DFT results

r2SCAN+rVV10 run on BaLa4NiSe4 in R-3m, no. 166 finished: cell volume V (hexagonal axes) = 1750 Å³, number of formula units Z = 6
PET-OMat-S (machine-learned potential) run on Ba3MoO6 in R-3, no. 148 finished: cell volume V (hexagonal axes, Z = 6) = 1142 Å³
HISS run on SrMgIn4Pd2 in Immm, no. 71 finished: cell volume V = 369.1 Å³, number of formula units Z = 2
GGA-PBEsol run on VCo5Cu2 in I4/mmm, no. 139 (remark: doubtful) finished: cell volume V (Z = 2) = 171.6 Å³